{"formula": "Pd6MnTi", "sg": "P4/mmm, no. 123", "xc": "DFT-PBEsol", "unit-cell volume (Z = 1) [Å³]": 115.0}
{"formula": "rhombohedral BiBa2SbO6", "xc": "DFT-PBE", "volume of the conventional unit cell (hexagonal axes, Z = 3) [Å³]": 485.1}
{"formula": "RhCo8", "sg": "I4/mmm, no. 139", "xc": "DFT (r2SCAN)", "unit cell volume [Å³]": 203.0, "number of atoms in the cell": 18, "volume per atom [Å³]": 11.28}
{"formula": "Mg3CuLuS5", "sg": "Imm2, no. 44", "xc": "DFT (r2SCAN)", "unit cell volume (Z = 2) [Å³]": 367.2}
{"formula": "SnZnCu6", "sg": "P-1, no. 2", "xc": "DFT (r2SCAN)", "conventional cell volume [Å³]": 1154, "number of atoms in the cell": 80}
{"formula": "Y2SrS4", "sg": "P2/m, no. 10", "xc": "DFT (r2SCAN)", "volume of the conventional unit cell (7 atoms) [Å³]": 190.3}
{"formula": "LuAgCs2F6", "sg": "Fm-3m, no. 225", "xc": "DFT (r2SCAN)", "unit cell volume (Z = 4) [Å³]": 767.2}
{"formula": "Nb3Si2", "sg": "P4/mbm, no. 127", "xc": "DFT (r2SCAN)", "unit-cell volume (10 atoms) [Å³]": 158.7, "volume per atom [Å³]": 15.87}
{"formula": "Al2OTe2", "sg": "Imm2, no. 44", "xc": "hybrid DFT (HSE06)", "unit cell volume (Z = 2) [Å³]": 290.6, "volume per atom [Å³]": 29.06}
{"formula": "LaSrBa2O4", "sg": "C2/m, no. 12", "xc": "MACE-MPA-0 (machine-learned potential)", "cell volume V [Å³]": 319.0, "number of formula units Z": 2}
{"formula": "Y2ScInN4", "sg": "Cmmm", "xc": "DFT (r2SCAN)", "unit cell volume [Å³]": 214.8, "number of atoms in the cell": 16}
{"formula": "C5H7N3O3", "sg": "P21/c, no. 14", "xc": "optB88-vdW", "cell volume [Å³]": 636.8, "number of atoms in the cell": 72}
{"formula": "Y2LuScO6", "sg": "P-6m2", "xc": "DFT (r2SCAN)", "unit-cell volume [Å³]": 140.7, "number of atoms in the cell": 10, "volume per atom [Å³]": 14.07}
{"formula": "NbAg3S2Te2", "sg": "Cmm2, no. 35", "xc": "PET-OMat-S (machine-learned potential)", "unit-cell volume [Å³]": 447.8, "number of atoms in the cell": 16, "volume per atom [Å³]": 27.99}
{"formula": "Ga4Mo2Ti5Hf", "sg": "C2/m, no. 12", "xc": "r2SCAN+SOC", "unit-cell volume (24 atoms) [Å³]": 385.5}
{"formula": "Ir6Ca4O19", "sg": "I23, no. 197", "xc": "DFT (r2SCAN)", "cell volume V (Z = 2) [Å³]": 747.0}